When Ta2GeP (space group Pc, No. 7) is calculated with HSE06, the unit cell volume is 132.5 Å³, the number of formula units Z is 2 and the volume per atom is 16.56 Å³.

When CaAs (space group P-62m, No. 189) is calculated with HSEsol, the unit cell volume (Z = 6) is 309.2 Å³.

We ran MACE-MPA-0 (machine-learned potential) on RuPd2NiGe2 (space group P-4m2, No. 115) and found that its unit cell volume is 88.60 Å³, its number of formula units Z is 1 and its volume per atom is 14.77 Å³.

We ran r2SCAN+rVV10 on Ag4SBr2 (space group P21/m, No. 11) and found that its unit cell volume (Z = 2) is 329.6 Å³.